When tetragonal CsHg₂Cl₂ [P4/mmm] is calculated with r2SCAN+rVV10, the cell volume is 174.8 Å³ and the number of formula units Z is 1.
When monoclinic SrCa₂LaNiFeNb₂O₁₂ [Cc] is calculated with DFT-r2SCAN, the unit-cell volume is 980.8 Å³ and the number of atoms in the cell is 80.
When HfGeN2O [Cc] is calculated with MACE-MPA-0 (machine-learned potential), the cell volume V (Z = 4) is 342.5 Å³.
We ran DFT-PBEsol on tetragonal Mg₂SiO₄ [I-42d] and found that its cell volume V (Z = 4) is 308.1 Å³ and its volume per atom is 11.00 Å³.